{"compound": "HgGeS", "space_group": "P3m1, no. 156", "method": "r2SCAN+rVV10 and r2SCAN", "maximum piezoelectric energy-harvesting figure of merit (FOM) [GPa]": 2.6}